First-principles data

crystal & symmetry & functional & Fermi velocity v$_F$ (rms) [×10⁵ m/s] & maximum plasma frequency [eV] \\
\hline
MnSbO4 & I41md & r2SCAN+U & 1.72 & 0.39 \\